Calculated properties

formula; space group; functional; Sr NQCC (absolute value) [MHz]; highest pure quadrupole resonance frequency of strontium [MHz]; Cr-site V_zz [×10²¹ V/m²]; chromium electric field gradient (EFG) asymmetry parameter; Cr NQCC (absolute value) [MHz]; highest pure quadrupole resonance frequency of chromium [MHz]
Rb2SrCr2O8; R-3m; r²SCAN; 76.5; 12.8; 0.75; 0.00; 2.73; 1.37